Computed values

LaPuN3 (space group P-1, triclinic)
functional: DFT (r2SCAN)
energy above hull (E_hull): 16 meV atom⁻¹
cohesive energy: 5.62 eV atom⁻¹
density: 9.42 g/cc
DFT+SOC formation energy: -1.392 eV atom⁻¹